Calculated properties

K2WBr2Cl4 in I4/m was studied in HSE06, where its largest magnitude of the magnetisation integrated over one W-centred atomic sphere equals 1.21 Bohr magnetons.
Within HSE06, Cu2(AsO4)Cl in P2_1/m is found to have a largest magnitude of the magnetisation integrated over one Cu-centred atomic sphere of 0.76 Bohr magnetons.